[r2SCAN meta-GGA] TlPr₃O₆ (space group No. 36), (1 1 0) facet (remark: 4f levels left out): E_vac − E_VBM = 5.30 eV